DFT results

r²SCAN predicts that ordered Cs$_{0.5}$K$_{0.5}$GeF$_3$ (space group Pm, monoclinic) has a mean separation ⟨d⟩ between potassium and its 8 closest neighbors of 2.939 Å and a mean separation ⟨d⟩ between cesium and its 8 closest neighbors of 3.082 Å.